Calculated properties

1. FeLi2O4 (Fd-3m): r²SCAN+rVV10 K0 84 GPa
2. Al10PrRu2 (Cmcm): r2SCAN K0 121 GPa